Simulation summary

formula & symmetry & case & theory & remark & surface energy per unit area [J/m2] \\
\hline
CaO12Pt4Zn3(301) surface & Im-3 & - & r²SCAN & may be polar & 1.49 \\
CuInMgTe3(100) surface & Cm & - & r2SCAN+rVV10 & may be polar & 0.52 \\
LiMg3Zn(010) surface & Cmcm & - & r²SCAN & - & 0.80 \\
B2Hf2Zn(0001) surface & P-6m2 & - & r²SCAN & - & 1.75 \\
C2NZr8(110) surface & C2/m & terminated by a half-occupied layer of N over Zr & r²SCAN & - & 2.09 \\
AsSeTe2Y4(001) surface & P2/m & terminated by a half-occupied layer of Te over 2 Y & r2SCAN+rVV10 & - & 1.09 \\
Ca3Ni2Sn3(041) surface & Cmcm & non-spin-polarized & r²SCAN & - & 0.71 \\
β-P4S5(10-2) surface & - & - & r2SCAN+rVV10 & - & 0.19 \\
Cu2ScY(111) surface & Fm-3m & - & r²SCAN & - & 1.36 \\
LaPRh(110) surface & I41md & film 5.8 angstroms in thickness & PET-MAD-S 1.6 (machine-learned potential) & - & 1.21 \\
IrMg2O4(010) surface & C2221 & - & r²SCAN & - & 1.44 \\
Ag2F8PdSn(010) surface & P-1 & terminated by Ag over F & r²SCAN & - & 0.28 \\
CaGa2O4(110) surface & Pna21 & - & r²SCAN & - & 0.95 \\
Al5Ru8Ta3(103) surface & I4/mmm & - & r²SCAN & - & 2.91 \\
Hg4MgS5(118) surface & I-4m2 & - & r²SCAN & - & 0.36 \\
LiMoN2(0001) surface & P63/mmc & - & r²SCAN & - & 1.11 \\